Crystal & Symmetry & System & Functional & Remark & Result \\
\hline
Y$_3$PuS$_6$ & No. 11 & - & r2SCAN meta-GGA & - & energy above hull 3 meV/atom; cohesive energy 5.68 eV/atom; density 4.95 g/cm³; formation energy with spin-orbit coupling -2.335 eV/atom \\
OsO$_4$ & No. 121 & at 6 gigapascals & DFT-LDA & - & lowest optical phonon at the zone centre (negative if imaginary) 178.6 cm⁻¹ \\
Mg$_2$STe & No. 160 & - & DFT (PBEsol) & - & volume 27.5 Å³ per atom \\
Al$_3$N$_2$P & No. 119 & neutral V$_{P}$ center, 54-atom cell, chemical potentials of the pure elements & PET-OMAD-S (machine-learned potential) & - & formation energy 0.69 eV \\
ZrSeHI & - & sheet & r2SCAN meta-GGA & doubtful & electron affinity 2.57 eV \\
Rb$_2$AgH$_3$ & No. 69 & - & r²SCAN+rVV10 & - & electrons per atom (filled shells, Rb 4p) 6.0; band centre from the valence band top (filled shells, Rb 4p) -11.11 eV; electrons per atom (filled shells, Ag 4d) 9.9; band centre from the valence band top (filled shells, Ag 4d) -3.45 eV; electrons per atom (filled shells, H 1s) 1.5; band centre from the valence band top (filled shells, H 1s) -2.09 eV \\
SrLa$_5$Zn$_4$ & No. 123 & - & r2SCAN meta-GGA & - & states at the Fermi level 0.81 per eV per atom \\
CrAu$_4$ & No. 87 & - & r2SCAN meta-GGA & - & states at Fermi level with spin-orbit coupling 0.27 per eV per atom \\
Ge & - & C$_{Ge}$ center & HSE06 hybrid DFT & shallow levels aren't counted & only stable charge 0 e \\
Ga$_8$P$_3$As$_3$Sb$_2$ & No. 38 & Er$_{Ga}$ center (next to 4 P), 1/16 substitution & HSE06 hybrid DFT & - & calculated widest gap near the Fermi level 0.891 eV; calculated gap between filled and empty levels 0.891 eV; net spin moment of the cell 3 μB; largest spin moment on one atom 3.007 μB \\
La$_3$P$_2$Te & No. 12 & - & r2SCAN meta-GGA & - & net magnetic moment 0.00 μB per atom \\
TlNiPu$_2$S$_4$ & No. 63 & - & r2SCAN meta-GGA & - & field gradient Vzz (Tl) 3.76 ×10²¹ V/m²; field gradient's asymmetry (Tl) 0.38 \\
K$_3$Tl$_3$GeBr$_8$ & No. 166 & - & r²SCAN+rVV10 & - & mean electron effective mass 0.65 electron masses \\
Mg$_5$Ru & No. 12 & (20-1)-oriented surface & r2SCAN meta-GGA & - & surface energy 0.87 J/m² \\
C$_3$H$_3$O$_3$N$_2$Br & No. 11 & - & r²SCAN+rVV10 shifted to the HSE06 gap & - & onset of direct absorption at 1 per μm 4.36 eV; calculated onset above band gap 0.23 eV; onset of direct absorption at 10 per μm 4.54 eV; direct absorption at 589 nm 0.00 per μm; efficiency of an ideal solar cell 0.5 μm thick by direct absorption 0.0 % \\
CoRh$_4$Ir$_4$ & No. 139 & - & r2SCAN meta-GGA & - & electrons per atom (filled shells, Co 3d) 7.6; band centre from the Fermi level (filled shells, Co 3d) -2.65 eV; electrons per atom (filled shells, Rh 4d) 8.2; band centre from the Fermi level (filled shells, Rh 4d) -3.19 eV; electrons per atom (filled shells, Ir 5d) 7.8; band centre from the Fermi level (filled shells, Ir 5d) -3.85 eV \\
KScO2 & R-3m & K vacancy & r²SCAN with HSE06 band edges & further charges may be stable & emission width at 300 K (electron capture at charge 0) 0.65 eV \\
CuHPO$_3$·2H$_2$O & No. 19 & - & r2SCAN meta-GGA & - & Neel temperature 23 K; mean field temperature 38 K; Curie Weiss temperature -48 K; magnon bandwidth 22 meV; fastest magnon speed 10 km/s; slowest magnon speed 5.6 km/s \\
Pd7SnP2Te2 & I4/mmm & - & r2SCAN meta-GGA & - & absorption of a small sphere in water (400 to 700 nm) 17 μm²/μm³; absorption of a small sphere in water (700 to 1350 nm) 3.4 μm²/μm³ \\
CoGeAsO$_6$ & No. 15 & - & r²SCAN+U & - & field gradient Vzz (Co) 20.2 ×10²¹ V/m²; field gradient's asymmetry (Co) 0.05; quadrupole coupling size (Co) 205 MHz; highest NQR line (Co) 43.9 MHz; field gradient Vzz (Ge) 2.51 ×10²¹ V/m²; field gradient's asymmetry (Ge) 0.08 \\
PdPTe & No. 60 & - & r²SCAN+rVV10 shifted to the HSE06 gap & - & calculated onset above band gap 0.36 eV; onset of direct absorption at 10 per μm 1.66 eV; direct absorption at 589 nm 43 per μm; efficiency of an ideal solar cell 0.5 μm thick by direct absorption 24.0 % \\
NiAl(110) [Pm-3m] deposited on LaCrO3(100) [Pnma] & - & - & r²SCAN+rVV10 & - & shortest distance across 1.79 Å; interface dipole 0.73 eV \\
Lu2Ru2O7 & Fd-3m & - & PBEsol+U & - & strongest infrared line 591 cm-1; strongest infrared line's intensity 5132 km/mol; total infrared intensity 11122 km/mol; highest polar longitudinal frequency 701 cm-1 \\
columbite-type SnO$_2$ & - & V$_{Sn}$ center & r²SCAN with HSE06 band edges & - & unpaired electrons (charge +2) 0.00; unpaired electrons (charge +1) 1; unpaired electrons (charge 0) 0.00; unpaired electrons (charge -3) 1; unpaired electrons (charge -4) 0.00 \\
Sr3GeS4 & Pmmm & - & r²SCAN+rVV10 & - & distance to the next valence band 0.84 eV \\
La$_5$As$_4$Bi & No. 139 & - & SCAN+rVV10 & - & volume 30.7 Å³ per atom \\
YAgIn & No. 189 & - & r2SCAN meta-GGA & - & unscreened plasma energy of free electrons 3.50 eV; least unscreened plasma energy over polarisations 2.13 eV; lowest plasmon 11.98 eV; sunlight absorbed by an opaque piece 42 %; daylight through a 10 nm film 27 %; width of hyperbolic range 0.00 eV \\
Tl$_2$SrCdCl$_6$ & No. 148 & - & r²SCAN+rVV10 & - & energy above hull 54 meV/atom; cohesive energy 3.35 eV/atom; density 4.61 g/cm³; formation energy with spin-orbit coupling -1.724 eV/atom \\
Mg2InIrO6 & R3 & - & HSE06 hybrid DFT & - & calculated band gap 1.52 eV \\
Sr2MnAs2 & Ibam & - & HSE06 hybrid DFT & - & electronic permittivity 7.91; refractive index 2.81; birefringence 0.193; reflectance below the gap 0.226; electronic polarisability 22.4 Å³ per formula unit \\
Ni$_5$Zn$_3$ & No. 65 & - & r2SCAN meta-GGA & - & reflectance (450 nm) 52 %; reflectance (550 nm) 63 %; reflectance (633 nm) 64 %; reflectance (650 nm) 65 % \\
Pd$_3$Sb & No. 139 & - & r2SCAN meta-GGA & - & mean Bader charge (Pd) -0.21 e; mean Bader charge (Sb) 0.62 e \\